[DFT-r2SCAN] Al2In2GaAs2Sb3 (space group Pm, no. 6): unit-cell volume = 575.6 Å³, number of formula units Z = 2
[PET-OMat-S (machine-learned potential)] Cs2PuO2Cl4 (cesium plutonyl chloride) (space group C2/m, no. 12): unit cell volume (18 atoms) = 587.6 Å³, volume per atom = 32.64 Å³